Calculated properties

Fe6SnGe (P4/mmm) was studied in r2SCAN with spin-orbit coupling, self-consistent, where its MCA constant K from self-consistent r2SCAN calculations equals 1.19 MJ/m³ and its E_MCA per magnetic atom (self-consistent r2SCAN+SOC) equals 0.130 meV.

TaFeSi (Pnma) was studied in r2SCAN with spin-orbit coupling, self-consistent, where its MCA constant K from self-consistent r2SCAN calculations equals 2.45 MJ/m³ and its E_MCA per magnetic atom (self-consistent r2SCAN+SOC) equals 0.624 meV.

CrPoI (F-43m) was studied in r2SCAN with spin-orbit coupling, self-consistent, where its MCA constant K from self-consistent r2SCAN calculations equals 1.51 MJ/m³ and its E_MCA per magnetic atom (self-consistent r2SCAN+SOC) equals 0.881 meV.